Q: What does r2SCAN+rVV10 give for PdSnSe4 in #10?
A: The Im ε_inter at ħω = 0.5 eV is 4.2, the Im ε_inter at ħω = 0.75 eV is 11, the Im ε_inter at ħω = 1 eV is 15, the Im ε_inter at ħω = 1.25 eV is 23, the Im ε_inter at ħω = 1.5 eV is 23 and the Im ε_inter at ħω = 2 eV is 22.

Task: estimate the DFT-r2SCAN result for ZrNbCu2Si4 in P4mm.
Answer: Im ε_inter at ħω = 0.5 eV 22, Im ε_inter at ħω = 0.75 eV 29, Im ε_inter at ħω = 1 eV 32, Im ε_inter at ħω = 1.25 eV 26, Im ε_inter at ħω = 1.5 eV 26 and Im ε_inter at ħω = 2 eV 29

Q: What does DFT-r2SCAN give for Zr2Co in C2/m?
A: The Im ε_inter at ħω = 3 eV is 19 and the Im ε_inter at ħω = 5 eV is 9.2.

Task: estimate the DFT-r2SCAN result for Zn4TlP3 in #166.
Answer: Im ε_inter at ħω = 3 eV 22 and Im ε_inter at ħω = 5 eV 13

Q: What does DFT-r2SCAN give for SrNi4P3 in #123?
A: The Im ε_inter at ħω = 0.5 eV is 76, the Im ε_inter at ħω = 0.75 eV is 38, the Im ε_inter at ħω = 1 eV is 25, the Im ε_inter at ħω = 1.25 eV is 16, the Im ε_inter at ħω = 1.5 eV is 18 and the Im ε_inter at ħω = 2 eV is 9.9.

Task: estimate the DFT-r2SCAN result for Ra2LaPtO6 in #225.
Answer: Im ε_inter at ħω = 3 eV 0.23 and Im ε_inter at ħω = 5 eV 4.1

Task: estimate the DFT-r2SCAN result for AgZnAl2 in #10.
Answer: Im ε_inter at ħω = 0.5 eV 72, Im ε_inter at ħω = 0.75 eV 65, Im ε_inter at ħω = 1 eV 44, Im ε_inter at ħω = 1.25 eV 34, Im ε_inter at ħω = 1.5 eV 28 and Im ε_inter at ħω = 2 eV 20

Q: What does DFT-r2SCAN give for Sc2NiCuC in #123?
A: The Im ε_inter at ħω = 0.5 eV is 25, the Im ε_inter at ħω = 0.75 eV is 24, the Im ε_inter at ħω = 1 eV is 21, the Im ε_inter at ħω = 1.25 eV is 15, the Im ε_inter at ħω = 1.5 eV is 13 and the Im ε_inter at ħω = 2 eV is 15.

Q: What does DFT-r2SCAN give for BaCaMgAu2 in I-4m2?
A: The Im ε_inter at ħω = 3 eV is 2.1 and the Im ε_inter at ħω = 5 eV is 4.8.

Q: What does DFT-r2SCAN give for La6Ge3N2 in #139?
A: The Im ε_inter at ħω = 0.5 eV is 23, the Im ε_inter at ħω = 0.75 eV is 14, the Im ε_inter at ħω = 1 eV is 14, the Im ε_inter at ħω = 1.25 eV is 15, the Im ε_inter at ħω = 1.5 eV is 12 and the Im ε_inter at ħω = 2 eV is 13.

Q: What does DFT-r2SCAN give for Zr2PdGe2 in #12?
A: The Im ε_inter at ħω = 3 eV is 14 and the Im ε_inter at ħω = 5 eV is 11.

Task: estimate the DFT-r2SCAN result for BaAuGa2 in #63.
Answer: Im ε_inter at ħω = 0.5 eV 48, Im ε_inter at ħω = 0.75 eV 30, Im ε_inter at ħω = 1 eV 24, Im ε_inter at ħω = 1.25 eV 20, Im ε_inter at ħω = 1.5 eV 21 and Im ε_inter at ħω = 2 eV 14

Task: estimate the DFT-r2SCAN result for Hf3RhC in #63.
Answer: Im ε_inter at ħω = 3 eV 11 and Im ε_inter at ħω = 5 eV 9.4

Task: estimate the DFT-r2SCAN result for TaRh3 in R-3m.
Answer: Im ε_inter at ħω = 0.5 eV 78, Im ε_inter at ħω = 0.75 eV 44, Im ε_inter at ħω = 1 eV 36, Im ε_inter at ħω = 1.25 eV 30, Im ε_inter at ħω = 1.5 eV 28 and Im ε_inter at ħω = 2 eV 25

Task: estimate the DFT-r2SCAN result for Mg2Ag3Ga in #10.
Answer: Im ε_inter at ħω = 3 eV 8.6 and Im ε_inter at ħω = 5 eV 2.0

Task: estimate the DFT-r2SCAN result for La2Zn4In3Ga in #115.
Answer: Im ε_inter at ħω = 3 eV 16 and Im ε_inter at ħω = 5 eV 6.4

Q: What does DFT-r2SCAN give for Au3Sn2Bi in #11?
A: The Im ε_inter at ħω = 3 eV is 6.0 and the Im ε_inter at ħω = 5 eV is 4.5.

Task: estimate the DFT-r2SCAN result for La2IrPt in #38.
Answer: Im ε_inter at ħω = 3 eV 16 and Im ε_inter at ħω = 5 eV 8.8

Task: estimate the DFT-r2SCAN result for delta′-LiAl3 in #221.
Answer: Im ε_inter at ħω = 0.5 eV 14, Im ε_inter at ħω = 0.75 eV 38, Im ε_inter at ħω = 1 eV 51, Im ε_inter at ħω = 1.25 eV 48, Im ε_inter at ħω = 1.5 eV 33 and Im ε_inter at ħω = 2 eV 34

Q: What does DFT-r2SCAN give for ScTiRuIr in #216?
A: The Im ε_inter at ħω = 0.5 eV is 68, the Im ε_inter at ħω = 0.75 eV is 43, the Im ε_inter at ħω = 1 eV is 36, the Im ε_inter at ħω = 1.25 eV is 35, the Im ε_inter at ħω = 1.5 eV is 44 and the Im ε_inter at ħω = 2 eV is 23.

Q: What does DFT-r2SCAN give for CaLaPd5Ga2 in #123?
A: The Im ε_inter at ħω = 3 eV is 8.8 and the Im ε_inter at ħω = 5 eV is 7.2.

Q: What does DFT-r2SCAN give for Ni3AuAs8 in R-3?
A: The Im ε_inter at ħω = 0.5 eV is 19, the Im ε_inter at ħω = 0.75 eV is 26, the Im ε_inter at ħω = 1 eV is 22, the Im ε_inter at ħω = 1.25 eV is 31, the Im ε_inter at ħω = 1.5 eV is 36 and the Im ε_inter at ħω = 2 eV is 37.

Task: estimate the DFT-r2SCAN result for ordered YTe0.25S0.75 in #194.
Answer: Im ε_inter at ħω = 3 eV 2.6 and Im ε_inter at ħω = 5 eV 5.1

Task: estimate the DFT-r2SCAN result for Hf2Ru3In in P4/mmm.
Answer: Im ε_inter at ħω = 3 eV 18 and Im ε_inter at ħω = 5 eV 11

Task: estimate the DFT-r2SCAN result for Ba2Pt6GeAs in #166.
Answer: Im ε_inter at ħω = 0.5 eV 54, Im ε_inter at ħω = 0.75 eV 39, Im ε_inter at ħω = 1 eV 21, Im ε_inter at ħω = 1.25 eV 15, Im ε_inter at ħω = 1.5 eV 14 and Im ε_inter at ħω = 2 eV 17

Task: estimate the r2SCAN+rVV10 result for Y4PtTe2Se in P2/m.
Answer: Im ε_inter at ħω = 3 eV 7.0 and Im ε_inter at ħω = 5 eV 9.2

Q: What does DFT-r2SCAN give for ScIrGa in Pnma?
A: The Im ε_inter at ħω = 3 eV is 19 and the Im ε_inter at ħω = 5 eV is 9.2.

Q: What does r2SCAN+rVV10 give for HfBi4 in P4/mcc?
A: The Im ε_inter at ħω = 0.5 eV is 84, the Im ε_inter at ħω = 0.75 eV is 53, the Im ε_inter at ħω = 1 eV is 36, the Im ε_inter at ħω = 1.25 eV is 28, the Im ε_inter at ħω = 1.5 eV is 27 and the Im ε_inter at ħω = 2 eV is 25.

Task: estimate the DFT-r2SCAN result for Ca2NiIn8 in #123.
Answer: Im ε_inter at ħω = 0.5 eV 89, Im ε_inter at ħω = 0.75 eV 91, Im ε_inter at ħω = 1 eV 61, Im ε_inter at ħω = 1.25 eV 42, Im ε_inter at ħω = 1.5 eV 40 and Im ε_inter at ħω = 2 eV 21

Q: What does DFT-r2SCAN give for BaPd4In2 in #140?
A: The Im ε_inter at ħω = 0.5 eV is 53, the Im ε_inter at ħω = 0.75 eV is 31, the Im ε_inter at ħω = 1 eV is 26, the Im ε_inter at ħω = 1.25 eV is 20, the Im ε_inter at ħω = 1.5 eV is 18 and the Im ε_inter at ħω = 2 eV is 13.

Q: What does DFT-r2SCAN give for YMg2Al5 in #139?
A: The Im ε_inter at ħω = 0.5 eV is 95, the Im ε_inter at ħω = 0.75 eV is 72, the Im ε_inter at ħω = 1 eV is 54, the Im ε_inter at ħω = 1.25 eV is 44, the Im ε_inter at ħω = 1.5 eV is 34 and the Im ε_inter at ħω = 2 eV is 32.

Q: What does DFT-r2SCAN give for VNi6Zn5 in #65?
A: The Im ε_inter at ħω = 3 eV is 12 and the Im ε_inter at ħω = 5 eV is 8.1.